Simulation summary

CdHg3Te4 (P-43m, No. 215) by r²SCAN+rVV10, harmonic, at constant volume => harmonic heat capacity at 298 K by r2SCAN 196.0 J/(mol K)
C2HfZr3 (R-3m, No. 166) by r²SCAN, harmonic, at constant volume => harmonic heat capacity at 298 K by r2SCAN 122.4 J/(mol K)
Ba2HfO4 (I4/mmm) by r²SCAN, harmonic, at constant volume => harmonic heat capacity at 298 K by r2SCAN 149.8 J/(mol K)
FPSr2 (Pmmn, No. 59) by r²SCAN, harmonic, at constant volume => harmonic heat capacity at 298 K by r2SCAN 94.0 J/(mol K)
CsSrI3 (Cmcm) by r²SCAN, harmonic, at constant volume => harmonic heat capacity at 298 K by r2SCAN 123.5 J/(mol K)
Ag2Al3Ca (P6/mmm, No. 191) by r²SCAN, harmonic, at constant volume => harmonic heat capacity at 298 K by r2SCAN 139.2 J/(mol K)
InGaTe (P3m1) by r²SCAN+rVV10, harmonic, at constant volume => harmonic heat capacity at 298 K by r2SCAN 73.8 J/(mol K)
Ca2GaZn7 (P-4m2, No. 115) by r²SCAN, harmonic, at constant volume => harmonic heat capacity at 298 K by r2SCAN 240 J/(mol K)